| compound | space group | system | functional | remark | result |
|---|---|---|---|---|---|
| MnGa12 | Im-3m | - | r2SCAN meta-GGA | metallic, and in good metals electrons carry most of the heat | bulk over shear modulus 1.60; longitudinal sound speed 4.36 km/s; transverse sound speed 2.54 km/s; mean sound speed 2.82 km/s; Debye temperature 323 K; minimum lattice thermal conductivity 0.78 W/(m K) |
| tetragonal PdNiPt₈ | P4/m | +1.6% biaxial strain in (001), no Poisson relaxation | r2SCAN meta-GGA | doubtful: the run may have ended in a false, metastable or unconverged electronic or spin state | net moment 0.3 μB/atom |
| tetragonal Ga₄Rh₅W | P4/mmm | - | r2SCAN meta-GGA | - | elastic constant (C11) 394 GPa; elastic constant (C12) 121 GPa; elastic constant (C13) 196 GPa; elastic constant (C33) 276 GPa; elastic constant (C44) 113 GPa; elastic constant (C66) 86.7 GPa |
| NbRu5Ga4 | P4/mmm | - | r2SCAN meta-GGA | - | electrons per atom (filled shells, Nb 4d) 3.9; band centre from the Fermi level (filled shells, Nb 4d) -3.57 eV; electrons per atom (filled shells, Ru 4d) 7.4; band centre from the Fermi level (filled shells, Ru 4d) -2.35 eV; electrons per atom (filled shells, Ga 4s) 1.0; band centre from the Fermi level (filled shells, Ga 4s) -7.48 eV |
| SrLaCu2Si2 | P-3m1 | (0001) surface, ending in half a plane of Sr over CuSi | r2SCAN meta-GGA | - | work function 1.7 eV |
| orthorhombic InCuIr₂Hf₃Sb₂ (101) surface | Imm2 | - | r2SCAN meta-GGA | may be polar | surface energy 1.7 J/m2 |
| monoclinic PuY₃Ce₂S₆ | C2/m | - | r2SCAN meta-GGA | - | energy of formation -2.3 eV/atom |
| tetragonal Zr₈SbSi₇O₃₂ | I4̄ | - | PBE0 | the magnetic order is undecided | net moment 0.0 μB/atom |
| trigonal TlHgRbCl₆ | P312 | neutral Li in an interstitial position (Liᵢ), 27-atom supercell, referenced to the pure elements | r2SCAN+D3(BJ)-ATM | - | defect formation energy -2.3 eV |
| hexagonal Ga₃Ir₂RhZr₃ | P6̄2m | - | r2SCAN meta-GGA | - | plasma frequency 3.46 eV; rms Fermi velocity 4.11 ×10⁵ m/s; resistivity times mean free path 18.7 ×10⁻¹⁶ Ω m²; lowest plasma frequency 2.34 eV; highest plasma frequency 5.00 eV; resistivity times mean free path along best axis 10.5 ×10⁻¹⁶ Ω m² |
| monoclinic CuPb₂Cl₆ | P2₁/c | - | r2SCAN+rVV10 shifted to the HSE06 gap | - | theoretical onset above band gap 0.06 eV; onset of direct absorption at 10 per μm 3.73 eV; direct absorption at 589 nm 0.00 per μm; efficiency of an ideal solar cell 0.5 μm thick by direct absorption 5.5 % |
| Y4Pd3Ga | Pmm2 | - | r2SCAN meta-GGA | - | field gradient Vzz (Ga) 5.46 ×10²¹ V/m²; field gradient's asymmetry (Ga) 0.29; quadrupole coupling size (Ga) 22.6 MHz; highest NQR line (Ga) 11.5 MHz |